Calculated properties

Calculations on Ca2Sb (space group I4/mmm, #139) with r²SCAN yield a total magnetic moment of 0.00 μB/formula unit.